Calculated properties

r2SCAN shifted to the HSE06 gap gives Rb2BeSiO4 in Fddd a direct absorption onset at α = 1 μm⁻¹ of 6.89 eV, a calculated E_onset − E_g of 0.79 eV, a direct absorption onset at α = 10 μm⁻¹ of 8.12 eV, an α_direct at λ = 589 nm of 0.00 per μm and an ideal solar cell efficiency for a 0.5 μm thick absorber with direct absorption only of 0.0 %.
r2SCAN shifted to the HSE06 gap + spin-orbit coupling gives Ba2AtBrF2 in P4mm a n_∞ of 1.89, a high-frequency dielectric constant of 3.56, an optical constant n at 589 nm of 1.93, a long-wavelength birefringence of 0.024, a birefringence at 589 nm of 0.026 and an Abbe number V_d of 27.
r2SCAN predicts that Sc5Ni2Bi in I4/mcm has a magnetization of 0.079 T and a spin polarization at E_F of 27 %.
PBEsol gives CsCdIrCl6 in P312 a static k value of 5.8.